Q: What does SCAN+rVV10 give for ordered Si0.5Sn0.5 in #44 (-1.5% uniaxial strain along [001])?
A: The mean atomic volume is 28.0 Å³/atom.

Q: What does PBEsol give for Li3MnPt4Sn4 in #215 (remark: not the ground state)?
A: The mean atomic volume is 19.3 Å³/atom.

Task: estimate the HSE06 result for Nb8Ni3Pt in C2/m.
Answer: mean atomic volume 15.6 Å³/atom

Task: estimate the PBEsol result for Y4FeRuCo2 in #6 (+0.75% biaxial strain in the (010) plane).
Answer: mean atomic volume 20.3 Å³/atom